DFT results

r²SCAN run on Ba3 Ca1 Ir2 O9 (P-3m1, #164) finished: magnetic moment = 0.00 μB per formula unit
vdW-DF run on Mn5 Os1 (Cmmm, #65) (remark: doubtful: the run may have ended in a false, metastable or unconverged electronic or spin state) finished: magnetic moment = 0.01 μB per formula unit
HISS run on F8 Fe2 Mn1 (I-42m, #121) (remark: not the ground state) finished: magnetic moment = 15.00 μB per formula unit
r²SCAN run on Na3CrF7 (Cm) (remark: another spin order may be lower) finished: magnetic moment = 2.00 μB per formula unit
r²SCAN+rVV10 run on Ca1 P2 Si1 (I-42d, #122) finished: magnetic moment = 0.00 μB per formula unit
r²SCAN run on Fe3 Pd2 (P4/mmm, #123) finished: magnetic moment = 9.82 μB per formula unit
GGA-PBEsol run on Fe1 Mn3 Pt12 (P4/mmm, #123) finished: magnetic moment = 16.89 μB per formula unit
r²SCAN run on MgNi3Fe5Cr3O16 (Cm) finished: magnetic moment = 0.00 μB per formula unit
optB86b-vdW run on Ac1 Bi1 Te1 (I4/mmm, #139) finished: magnetic moment = 0.00 μB per formula unit
HSE run on Al1 C2 Fe2 Ga1 La4 (I4/mmm, #139) (remark: another spin order may be lower) finished: magnetic moment = 5.00 μB per formula unit
GGA-PBEsol run on CaCuTiH6 (F-43m) (remark: another spin order may be lower) finished: magnetic moment = 1.07 μB per formula unit
r²SCAN+rVV10 run on Br6 Cl1 K1 Tc1 (P1, #1) finished: magnetic moment = 0.00 μB per formula unit
r²SCAN run on Nb8 O48 Sb7 Ti8 Tl1 (P1, #1) finished: magnetic moment = 0.00 μB per formula unit
GGA-PBEsol run on D019 ZrNi3 (P6_3/mmc, #194) finished: magnetic moment = 0.00 μB per formula unit
r²SCAN run on C3 F1 Ti4 (P6_3/mmc, #194) finished: magnetic moment = 0.00 μB per formula unit
HSEsol run on HfZr2VS8 (C222) (remark: another spin order may be lower) finished: magnetic moment = 1.00 μB per formula unit
r²SCAN run on H1 La1 Te1 (P-6m2, #187) finished: magnetic moment = 0.00 μB per formula unit
r²SCAN+U run on Al3 O6 V1 (C2/m, #12) finished: magnetic moment = 0.00 μB per formula unit
r²SCAN+rVV10 run on rhenium triiodide (C2/m, #12) finished: magnetic moment = 0.00 μB per formula unit
r²SCANh run on Al1 Ga1 Te2 (Cmc2_1, #36) finished: magnetic moment = 0.00 μB per formula unit
DFT-LDA run on Sr2NiO2ClI (I4mm) (remark: another spin order may be lower) finished: magnetic moment = 0.76 μB per formula unit
r²SCAN run on Pt3 Sm4 Zn1 (Pmm2, #25) (remark: 4f moments left out) finished: magnetic moment = 0.00 μB per formula unit
r²SCAN run on Co1 Ga1 Pt1 U2 (Pmc2_1, #26) (remark: another spin order may be lower) finished: magnetic moment = 2.73 μB per formula unit
vdW-DF-cx run on Sb2TeS (P21/m) finished: magnetic moment = 0.00 μB per formula unit
mBEEF run on NdAgIn3 (I4mm) (remark: another spin order may be lower) finished: magnetic moment = 3.75 μB per formula unit
r²SCAN run on Cd2 Hf5 N4 (P6_3/mmc, #194) finished: magnetic moment = 0.00 μB per formula unit
rev-vdW-DF2 run on CdBrCl (P3m1) finished: magnetic moment = 0.00 μB per formula unit
r²SCAN+D4 run on lanthanum oxyselenide (C2/m, #12) finished: magnetic moment = 0.00 μB per formula unit
HSE12 run on C1 Ga1 Mn1 Mo1 (P-3m1, #164) (remark: another spin order may be lower) finished: magnetic moment = 3.01 μB per formula unit
HSE run on Mn2 Pb3 Se3 Te2 (R-3m, #166) (remark: another spin order may be lower) finished: magnetic moment = 10.0 μB per formula unit
HSEsol run on Hf1 O4 Sn1 (P2/c, #13) finished: magnetic moment = 0.00 μB per formula unit
PW91 run on Co1 Fe2 Ni4 Pt1 (Pmmm, #47) (remark: another spin order may be lower) finished: magnetic moment = 10.26 μB per formula unit